crystal & space group & functional & result \\
\hline
W$_8$Al$_3$C & P422, tetragonal & DFT-r2SCAN & cell volume V 172.5 Å³; number of formula units Z 1 \\
Rb$_2$NiF$_5$ & P4/mmm, tetragonal & r²SCAN+U & unit cell volume (Z = 1) 143.8 Å³; volume per atom 17.98 Å³ \\
Li2VFeS4 & C2/m & SevenNet-0 (machine-learned potential) & unit cell volume (Z = 2) 239.3 Å³ \\
Sb$_4$Te$_3$ & R$\bar{3}$m, rhombohedral & DFT-r2SCAN & unit cell volume (hexagonal axes, Z = 3) 700.0 Å³ \\